{"compound": "Ca2Ga2SiO8H2", "space_group": "I-42m", "method": "r2SCAN", "dimensionless Fröhlich hole–LO-phonon coupling strength": 12, "Frohlich parameter (electron)": 2.1}
{"compound": "In4AsP3", "space_group": "Amm2", "method": "r2SCAN", "dimensionless Fröhlich hole–LO-phonon coupling strength": 0.27, "Frohlich parameter (electron)": 0.10}
{"compound": "PdFr2Cl6", "space_group": "Fm-3m", "method": "r2SCAN", "dimensionless Fröhlich hole–LO-phonon coupling strength": 6.2, "Frohlich parameter (electron)": 3.3}
{"compound": "perovskite yttrium orthoscandate", "method": "r2SCAN", "dimensionless Fröhlich hole–LO-phonon coupling strength": 3.2, "Frohlich parameter (electron)": 4.8}